optB88-vdW predicts that Hf1 Mo1 Se3 Te1 in P3m1 has a unit-cell volume (6 atoms) of 147.9 Å³ and a volume per atom of 24.65 Å³. r²SCAN+D4 predicts that C1 I2 Y2 in R-3m has a unit-cell volume (hexagonal axes, Z = 3) of 409.3 Å³. MACE-MPA-0 (machine-learned potential) gives In2 La1 Mg1 Ni2 in P-3m1 a unit-cell volume (6 atoms) of 126.3 Å³ and a volume per atom of 21.05 Å³. DFT-HSE06 predicts that Se2 Te1 Zn3 in P3m1 has a unit-cell volume of 150.4 Å³, a number of formula units Z of 1 and a volume per atom of 25.07 Å³. DFT-r2SCAN gives ordered Mg0.5Zn0.5S0.25Te0.25Se0.5 in Pmm2 a unit-cell volume of 200.8 Å³, a number of atoms in the cell of 8 and a volume per atom of 25.10 Å³. DFT-PBE gives KSb(BF4)F3 in P63 a unit-cell volume (20 atoms) of 384.4 Å³ and a volume per atom of 19.22 Å³. DFT-r2SCAN predicts that Ca5P8 in C2/m has a unit-cell volume (Z = 2) of 586.0 Å³. DFT-HSE06 gives Ag1 Cu1 Lu2 Se4 in P3m1 a unit-cell volume of 194.3 Å³ and a number of atoms in the cell of 8. DFT-r2SCAN gives Ba6 Pd1 Sr2 in Fm-3m a unit-cell volume (36 atoms) of 2118 Å³. DFT-r2SCAN gives Co1 P2 Ru1 Zr1 in I-4m2 a unit-cell volume (10 atoms) of 135.9 Å³. DFT-PBEsol predicts that TaRhNi in P63/mmc has a unit-cell volume of 81.95 Å³ and a number of atoms in the cell of 6. PBEsol+D3(BJ)-ATM predicts that Ca3PBr3 in Pm-3m has a unit-cell volume of 187.9 Å³, a number of formula units Z of 1 and a volume per atom of 26.85 Å³. r²SCAN+D4 gives Pa3GeSe2 in Immm a unit-cell volume of 286.4 Å³ and a number of formula units Z of 2. MACE-MPA-0 (machine-learned potential) predicts that Al2 Cu1 Ti3 in P2/m has a unit-cell volume of 186.8 Å³, a number of formula units Z of 2 and a volume per atom of 15.57 Å³. HSE12s gives MgYScPt2 in F222 a unit-cell volume (20 atoms) of 416.7 Å³. DFT (LDA) gives La4As3S in Cmmm a unit-cell volume of 430.9 Å³, a number of formula units Z of 2 and a volume per atom of 26.93 Å³. SevenNet-0 (machine-learned potential) predicts that Ca2 La1 O6 Ta1 in C2/m has a unit-cell volume (20 atoms) of 291.4 Å³. r²SCAN+rVV10 gives PdGeSe in Pca21 a unit-cell volume of 222.0 Å³ and a number of atoms in the cell of 12. DFT-HSE06 gives Zn4Al in C2/m a unit-cell volume (10 atoms) of 156.4 Å³. DFT-PBEsol predicts that As2 Ba1 Mg2 in I4/mmm has a unit-cell volume of 250.6 Å³, a number of formula units Z of 2 and a volume per atom of 25.06 Å³. MACE-MPA-0 (machine-learned potential) gives C2 Nb1 Ta3 in Cm a unit-cell volume of 166.4 Å³, a number of formula units Z of 2 and a volume per atom of 13.87 Å³. DFT-r2SCAN gives Ru5 Ti4 W1 in P4/mmm a unit-cell volume of 144.5 Å³ and a number of atoms in the cell of 10. MS1 predicts that fcc Au has a unit-cell volume (4 atoms) of 67.52 Å³ and a volume per atom of 16.88 Å³. DFT-r2SCAN predicts that Li1 Mn1 O2 Rb1 in C2/m has a unit-cell volume (Z = 4) of 280.0 Å³.